DFT results

B₆C (space group R3̄m)
functional: DFT (r2SCAN)
unit cell volume (hexagonal axes, 42 atoms): 325.1 Å³
volume per atom: 7.740 Å³

SrCu₂Ge₂ (space group I4/mmm)
functional: DFT (PBEsol)
unit cell volume: 180.1 Å³
number of atoms in the cell: 10
volume per atom: 18.01 Å³

CaIrO3-type Al2O3 (space group Cmcm)
functional: r2SCAN+rVV10
unit cell volume: 162.4 Å³
number of formula units Z: 4

KCu₃Se₃ (space group Fmmm)
functional: r2SCAN+rVV10
unit cell volume (Z = 8): 1242 Å³

K3Dy(AsO4)2 (space group P-3m1)
functional: hybrid DFT (HSE06)
unit cell volume (14 atoms): 227.2 Å³
volume per atom: 16.23 Å³

Pb₂CGe (space group Pmn2₁)
functional: DFT (LDA)
unit cell volume (8 atoms): 187.0 Å³
volume per atom: 23.37 Å³

ZrMoC₂ (space group P6₃/mmc)
functional: PET-MAD-S 1.6 (machine-learned potential)
unit cell volume: 91.11 Å³
number of atoms in the cell: 8

Li₂C₃O₆(OH)₂ (space group C2/m)
functional: r2SCAN+D4
unit cell volume: 354.3 Å³
number of atoms in the cell: 30

FeCoB (space group Ima2)
functional: DFT (r2SCAN)
unit cell volume (Z = 4): 106.2 Å³

ordered Hf₀.₂₅Zr₀.₇₅C (space group Pm3̄m)
functional: PW91
unit cell volume: 103.1 Å³
number of atoms in the cell: 8

Fe₂Pt₃Ni (space group P2/m)
functional: DFT (PBE)
unit cell volume (6 atoms): 82.95 Å³
volume per atom: 13.83 Å³

ZnP2Te (space group R3m)
functional: vdW-DF2
remark: doubtful: it relaxed to a cell whose proportions differ from the given one's by over 8%
unit cell volume (hexagonal axes): 317.7 Å³
number of formula units Z: 3

NaO2F2 (space group C2/m)
functional: vdW-DF3-opt2
unit cell volume (10 atoms): 127.5 Å³
volume per atom: 12.75 Å³

ScAu₅ (space group F4̄3m)
functional: DFT (r2SCAN)
unit cell volume (24 atoms): 450.7 Å³

Sn₂Si₂CGe₃ (space group Cm)
functional: DFT (LDA)
unit cell volume (16 atoms): 328.4 Å³
volume per atom: 20.53 Å³

Cu₈Hg₃IrSi₄Te₈Se₈ (space group C2)
functional: r2SCAN+rVV10
unit cell volume: 1555 Å³
number of formula units Z: 2
volume per atom: 24.29 Å³

LaYMo₂B₂N₂ (space group P4mm)
functional: DFT (r2SCAN)
unit cell volume (8 atoms): 111.4 Å³

TiMo₃ (space group Immm)
functional: EAM (force field)
unit cell volume (Z = 2): 128.0 Å³

YMg₂NbO₆ (space group R3)
functional: DFT (r2SCAN)
unit cell volume (hexagonal axes, Z = 3): 348.0 Å³
volume per atom: 11.60 Å³

Mn₄RhCo₃ (space group I4/mmm)
functional: r2SCAN+rVV10
unit cell volume: 191.8 Å³
number of formula units Z: 2

Ti2IrNiSi2 (space group P21/m)
functional: DFT (r2SCAN)
unit cell volume: 164.7 Å³
number of formula units Z: 2

GaAl4BP6 (space group Cm)
functional: rMS-RPBEl
unit cell volume: 461.9 Å³
number of atoms in the cell: 24

Os₃Pd₄ (space group C2/m)
functional: hybrid DFT (HSE06)
unit cell volume: 200.2 Å³
number of formula units Z: 2

K₂ZnSn₂Se₆ (space group P4/ncc)
functional: BEEF-vdW
unit cell volume: 1440 Å³
number of formula units Z: 4
volume per atom: 32.73 Å³